According to r2SCAN+U, Cr1 O4 Sn1 [P2_1/c] (absolute temperature 300 K) has a 3rd-order/2nd-order force ratio in percent for thermal displacements with classical statistics of 13, a four-phonon percentage of the total scattering rate of heat-carrying phonons of 3 and a wave-like tunneling share of κL in percent of 2.
At the DFT-r2SCAN level, Ge3 Mg2 O8 [C2/m] (absolute temperature 300 K) shows a 3rd-order/2nd-order force ratio in percent for thermal displacements with classical statistics of 13, a four-phonon percentage of the total scattering rate of heat-carrying phonons of 2 and a wave-like tunneling share of κL in percent of 3.
According to r2SCAN+rVV10, orthorhombic SiP2 [Pnma] (absolute temperature 300 K) has a 3rd-order/2nd-order force ratio in percent for thermal displacements with classical statistics of 14, a four-phonon percentage of the total scattering rate of heat-carrying phonons of 7 and a wave-like tunneling share of κL in percent of 0.00.
According to DFT-r2SCAN, Nb2 Pd3 Se8 [Pbam] (absolute temperature 600 K) has a 3rd-order/2nd-order force ratio in percent for thermal displacements with classical statistics of 23, a four-phonon percentage of the total scattering rate of heat-carrying phonons of 13 and a wave-like tunneling share of κL in percent of 3.
According to DFT-r2SCAN, Mg3Ta6O11 [P-3m1] (at 300 K) has a 3rd-order/2nd-order force ratio in percent for thermal displacements with classical statistics of 12, a four-phonon percentage of the total scattering rate of heat-carrying phonons of 2 and a wave-like tunneling share of κL in percent of 1.
According to r2SCAN+U, As1 Fe1 O6 V1 [P4_2nm] (absolute temperature 300 K) has a 3rd-order/2nd-order force ratio in percent for thermal displacements with classical statistics of 12, a four-phonon percentage of the total scattering rate of heat-carrying phonons of 5 and a wave-like tunneling share of κL in percent of 5.
According to r2SCAN+rVV10, CdGaSbS [R3m] (at 300 K) has a 3rd-order/2nd-order force ratio in percent for thermal displacements with classical statistics of 19, a four-phonon percentage of the total scattering rate of heat-carrying phonons of 18 and a wave-like tunneling share of κL in percent of 0.00.
At the DFT-r2SCAN level, Ga1 In1 S3 [P6_1] (absolute temperature 300 K) shows a 3rd-order/2nd-order force ratio in percent for thermal displacements with classical statistics of 18, a four-phonon percentage of the total scattering rate of heat-carrying phonons of 7 and a wave-like tunneling share of κL in percent of 5.
According to DFT-r2SCAN, Mg6 Mn1 S8 [Fm-3m] (absolute temperature 300 K) has a 3rd-order/2nd-order force ratio in percent for thermal displacements with classical statistics of 18, a four-phonon percentage of the total scattering rate of heat-carrying phonons of 9 and a wave-like tunneling share of κL in percent of 9.
According to r2SCAN+rVV10, Nb2 Pd1 S4 Se2 [C2/m] (absolute temperature 300 K) has a 3rd-order/2nd-order force ratio in percent for thermal displacements with classical statistics of 16, a four-phonon percentage of the total scattering rate of heat-carrying phonons of 5 and a wave-like tunneling share of κL in percent of 1.
According to DFT-r2SCAN, Y2Mo3O12 [Pba2] (at 300 K) has a 3rd-order/2nd-order force ratio in percent for thermal displacements with classical statistics of 14.
According to DFT-r2SCAN, CaPtIrO6 [P-31c] (at 600 K) has a 3rd-order/2nd-order force ratio in percent for thermal displacements with classical statistics of 20, a four-phonon percentage of the total scattering rate of heat-carrying phonons of 9 and a wave-like tunneling share of κL in percent of 6.
According to DFT-r2SCAN, rhombohedral GdOF (absolute temperature 300 K) has a 3rd-order/2nd-order force ratio in percent for thermal displacements with classical statistics of 15, a four-phonon percentage of the total scattering rate of heat-carrying phonons of 5 and a wave-like tunneling share of κL in percent of 4.
According to r2SCAN+rVV10, KPrSiS4 [P21] (at 600 K) has a 3rd-order/2nd-order force ratio in percent for thermal displacements with classical statistics of 25, a four-phonon percentage of the total scattering rate of heat-carrying phonons of 16 and a wave-like tunneling share of κL in percent of 32.
At the DFT-r2SCAN level, Ba2 Cu5 S6 Y1 [C2/m] (absolute temperature 300 K) shows a 3rd-order/2nd-order force ratio in percent for thermal displacements with classical statistics of 24, a four-phonon percentage of the total scattering rate of heat-carrying phonons of 11 and a wave-like tunneling share of κL in percent of 15.
According to DFT-r2SCAN, Gd2 O6 W1 [P2_12_12_1] (absolute temperature 600 K) has a 3rd-order/2nd-order force ratio in percent for thermal displacements with classical statistics of 21, a four-phonon percentage of the total scattering rate of heat-carrying phonons of 8 and a wave-like tunneling share of κL in percent of 32.
According to r2SCAN+U, double perovskite La2NiPtO6 (absolute temperature 300 K) has a 3rd-order/2nd-order force ratio in percent for thermal displacements with classical statistics of 17, a four-phonon percentage of the total scattering rate of heat-carrying phonons of 5 and a wave-like tunneling share of κL in percent of 7.
According to DFT-r2SCAN, TiAuIn [F-43m] (at 600 K) has a 3rd-order/2nd-order force ratio in percent for thermal displacements with classical statistics of 24, a four-phonon percentage of the total scattering rate of heat-carrying phonons of 12 and a wave-like tunneling share of κL in percent of 1.
At the DFT-r2SCAN level, Ba2SrSi6O12N2 [P-3] (at 300 K) shows a 3rd-order/2nd-order force ratio in percent for thermal displacements with classical statistics of 14, a four-phonon percentage of the total scattering rate of heat-carrying phonons of 7 and a wave-like tunneling share of κL in percent of 13.
According to DFT-r2SCAN, Mg1 O24 P6 Ti4 [R-3] (absolute temperature 600 K) has a 3rd-order/2nd-order force ratio in percent for thermal displacements with classical statistics of 19, a four-phonon percentage of the total scattering rate of heat-carrying phonons of 30 and a wave-like tunneling share of κL in percent of 53.
According to DFT-r2SCAN, Hf2Ni2InBi [I-42d] (at 300 K) has a 3rd-order/2nd-order force ratio in percent for thermal displacements with classical statistics of 13, a four-phonon percentage of the total scattering rate of heat-carrying phonons of 4 and a wave-like tunneling share of κL in percent of 3.
According to DFT-r2SCAN, Eu1 O4 Sb1 [P2_1/c] (absolute temperature 600 K) has a 3rd-order/2nd-order force ratio in percent for thermal displacements with classical statistics of 20, a four-phonon percentage of the total scattering rate of heat-carrying phonons of 13 and a wave-like tunneling share of κL in percent of 19.
At the DFT-r2SCAN level, Ag1 O6 Ta1 Te1 [P-31c] (absolute temperature 600 K) shows a 3rd-order/2nd-order force ratio in percent for thermal displacements with classical statistics of 20, a four-phonon percentage of the total scattering rate of heat-carrying phonons of 24 and a wave-like tunneling share of κL in percent of 31.
At the DFT-r2SCAN level, antifluorite Mg2Sn [Fm-3m] (absolute temperature 300 K) shows a 3rd-order/2nd-order force ratio in percent for thermal displacements with classical statistics of 23, a four-phonon percentage of the total scattering rate of heat-carrying phonons of 7 and a wave-like tunneling share of κL in percent of 2.
At the DFT-r2SCAN level, Mg2 O4 Sn1 [P4_122] (absolute temperature 300 K) shows a 3rd-order/2nd-order force ratio in percent for thermal displacements with classical statistics of 15, a four-phonon percentage of the total scattering rate of heat-carrying phonons of 2 and a wave-like tunneling share of κL in percent of 3.
At the DFT-r2SCAN level, Ca1 F4 La2 S2 [I4/mmm] (absolute temperature 300 K) shows a 3rd-order/2nd-order force ratio in percent for thermal displacements with classical statistics of 16, a four-phonon percentage of the total scattering rate of heat-carrying phonons of 7 and a wave-like tunneling share of κL in percent of 8.
According to DFT-r2SCAN, Li3GdSb2 [P-3m1] (at 600 K) has a 3rd-order/2nd-order force ratio in percent for thermal displacements with classical statistics of 28, a four-phonon percentage of the total scattering rate of heat-carrying phonons of 24 and a wave-like tunneling share of κL in percent of 7.
According to r2SCAN+U, Co1 Ga1 Ni1 O4 [P4_122] (absolute temperature 600 K) has a 3rd-order/2nd-order force ratio in percent for thermal displacements with classical statistics of 21, a four-phonon percentage of the total scattering rate of heat-carrying phonons of 4 and a wave-like tunneling share of κL in percent of 3.
According to r2SCAN+U, SrBiMnFeO6 [R3] (at 300 K) has a 3rd-order/2nd-order force ratio in percent for thermal displacements with classical statistics of 15, a four-phonon percentage of the total scattering rate of heat-carrying phonons of 13 and a wave-like tunneling share of κL in percent of 19.
At the r2SCAN+rVV10 level, MgCdTe2 [P3m1] (at 300 K) shows a 3rd-order/2nd-order force ratio in percent for thermal displacements with classical statistics of 24, a four-phonon percentage of the total scattering rate of heat-carrying phonons of 25 and a wave-like tunneling share of κL in percent of 1.
According to DFT-r2SCAN, Nb1 O6 Ru1 Sr2 [I4/m] (absolute temperature 300 K) has a 3rd-order/2nd-order force ratio in percent for thermal displacements with classical statistics of 14, a four-phonon percentage of the total scattering rate of heat-carrying phonons of 13 and a wave-like tunneling share of κL in percent of 10.
At the r2SCAN+rVV10 level, S3 Zr1 [P2_1/m] (absolute temperature 600 K) shows a 3rd-order/2nd-order force ratio in percent for thermal displacements with classical statistics of 23, a four-phonon percentage of the total scattering rate of heat-carrying phonons of 16 and a wave-like tunneling share of κL in percent of 3.